r²SCAN+rVV10 with HSE06 band edges run on film of Sb (0001) on BaO (001) finished: electron Schottky barrier = 2.19 eV
r²SCAN+rVV10 with HSE06 band edges run on Cmcm ZrSi2(001) on Pnma Tl2BeF4(001) (remark: this method failed a lab check: a barrier's change between two metals on one substrate) finished: electron Schottky barrier = 1.91 eV, hole Schottky barrier = 3.16 eV
r²SCAN with HSE06 band edges run on PdZn in contact with O-terminated diamond (001) (remark: this method failed its lab check) finished: electron Schottky barrier = 3.13 eV, hole Schottky barrier = 2.16 eV
r²SCAN+rVV10 with HSE06 band edges run on P-3m1 Ta2C (0001)/Pnma GdAlO3 (110) interface (remark: this method failed a lab check: a barrier's change between two metals on one substrate; 4f levels left out) finished: electron Schottky barrier = 2.50 eV, hole Schottky barrier = 4.33 eV